Simulation summary

SevenNet-0 (machine-learned potential) run on Cu2HfP2 (space group P-3m1) finished: conventional cell volume = 76.94 Å³, number of formula units Z = 1
PBEsol run on ordered Ga0.5In0.5P0.5As0.5 (space group Ima2) finished: conventional cell volume = 767.9 Å³, number of atoms in the cell = 32
LDA run on Pb4C3Ge (space group P-4m2) finished: conventional cell volume = 158.3 Å³, number of atoms in the cell = 8
PBEsol run on HfSn2GeO8 (space group P2/m) finished: conventional cell volume = 138.5 Å³, number of formula units Z = 1, volume per atom = 11.54 Å³
PBEsol0 run on Mg4ZnSe5 (space group I4/m) finished: conventional cell volume (20 atoms) = 391.6 Å³
SevenNet-l3i5 (machine-learned potential) run on MgCd2Hg3Te6 (space group P3m1) finished: conventional cell volume (12 atoms) = 437.6 Å³
r2SCAN run on hafnium mononitride (HfN) (space group P6_3/mmc) finished: conventional cell volume = 46.03 Å³, number of formula units Z = 2
r2SCAN run on Y2Cu3 (space group Cmcm) finished: conventional cell volume = 392.4 Å³, number of formula units Z = 4, volume per atom = 19.62 Å³
HSE06 run on Pb2HFBr2 (space group P-4m2) finished: conventional cell volume (Z = 1) = 138.1 Å³
PET-OMat-S (machine-learned potential) run on KBeSb (space group P6_3/mmc) finished: conventional cell volume (6 atoms) = 168.6 Å³
r2SCAN run on La2PdZnSb2O2 (space group P-4m2) finished: conventional cell volume = 169.7 Å³, number of atoms in the cell = 8
PET-MAD-S 1.6 (machine-learned potential) run on WRu3 (space group P4/mmm) finished: conventional cell volume = 56.81 Å³, number of atoms in the cell = 4